Compound	Symmetry	System	Method	Remark	Calculated band gap E_g [eV]
D0a NbPt3	-	-	r2SCAN+rVV10	-	0.00
monoclinic La8P4Se2S	C2/m, monoclinic	under uniaxial strain of -2.4% in the [010] direction, other dimensions fixed	DFT-PBEsol	-	0.00
monoclinic Na2CaHfSe4	P2/m, monoclinic	-	DFT-HSE06	-	1.66
monoclinic RbLi2Be2F7	P2_1/c, monoclinic	-	DFT-HSE06	-	9.71
monoclinic Y2Ag2Sn	P2/m, monoclinic	-	HISS	-	0.00
SrSiO3	Pm-3m	-	DFT-r2SCAN	-	3.77
tetragonal NaCuB3Se	I4/mmm, tetragonal	-	DFT-HSE06	-	1.18
orthorhombic Ho(SO4)F	Pnma, orthorhombic	-	DFT-r2SCAN	4f levels left out	7.00
rock-salt TiC	Fm-3m	+0.5% uniaxial strain along [110]	DFT-HSE06	-	0.00
triclinic BiCu2VO6	P-1, triclinic	-	r2SCAN+U	-	1.96
tetragonal Ca4YSe5	I4/mmm, tetragonal	-	DFT-r2SCAN	-	0.00
triclinic Hg3Sb2I2	P-1, triclinic	-	HSE06+D3(BJ)	-	0.00